Compound, Space group, Method, Remark, Mixing energy relative to LaSn₃ and YSn₃ in the Pm3̄m structure [meV/atom]
Sn₆YLa, No. 225, LDA, doubtful: it includes the strain energy of another functional's geometry, 6.361